With PET-OMAD-S (machine-learned potential), we obtain for α-Sn (biaxially strained by +4.5% in the (001) plane, cell otherwise fixed) an energy relative to the unstrained cell of 34.02 meV/atom and a mean in-plane stress, positive in tension of 3.146 GPa.

With WC, we obtain for L12 Ag3Mg (biaxially strained by -2.4% in the (001) plane, cell otherwise fixed) (remark: doubtful) an energy relative to the unstrained cell of 12.66 meV/atom.

Calculations on antifluorite Mg2Si (ε_[111] = -1.2%, uniaxial) with DFT (r2SCAN) yield an energy relative to the unstrained cell of 1.157 meV/atom and a uniaxial stress, positive in tension of -1.476 GPa.

Calculations on fcc Cu (biaxially strained by -2.4% in the (001) plane, cell otherwise fixed) with EAM (force field) yield an energy relative to the unstrained cell of 13.13 meV/atom and a mean in-plane stress, positive in tension of -7.846 GPa.

Calculations on Sn3Ge2SiN8 (space group Pm) (-0.75% uniaxial strain along [100]) with DFT (PBE) yield an energy relative to the unstrained cell of 0.349 meV/atom and a uniaxial stress, positive in tension of -0.924 GPa.

Calculations on ZrHfBa2O6 (space group P4/mmm) (ε_[110] = -0.5%, uniaxial) with DFT (PBEsol) yield an energy relative to the unstrained cell of 0.323 meV/atom and a uniaxial stress, positive in tension of -1.229 GPa.

Calculations on hexagonal close-packed Y (ε_biax = -0.75% in the (11-20) plane) with MACE-MPA-0 (machine-learned potential) yield an energy relative to the unstrained cell of 1.015 meV/atom and a mean in-plane stress, positive in tension of -0.673 GPa.

With MACE-MPA-0 (machine-learned potential), we obtain for GaAlO3 (space group R32) (-3.6% biaxial strain in the (10-10) plane) an energy relative to the unstrained cell of 32.12 meV/atom and a mean in-plane stress, positive in tension of -15.76 GPa.